Simulation summary

We ran DFT (PBE) on Fe17Lu2C3 (space group R-3m, No. 166) (remark: another spin order may be lower) and found that its net magnetic moment is 33.97 μB/formula unit. We ran r²SCAN+rVV10 on ScGeIF5 (space group Cm, No. 8) and found that its net magnetic moment is 0.00 μB/formula unit.